First-principles data

Within r2SCAN, metanatrolite (Na2Al2Si3O10) (C2, #5) (remark: signs depend on the cell's orientation) is found to have a nonlinear optical coefficient d16 of 0.11 pm/V, a nonlinear optical coefficient d14 of -0.08 pm/V, a nonlinear optical coefficient d22 of -0.08 pm/V and a nonlinear optical coefficient d23 of -0.04 pm/V. Within r²SCAN + spin-orbit coupling, CeSc2WO8 (Cmmm, #65) is found to have a r2SCAN+SOC band gap of 1.97 eV.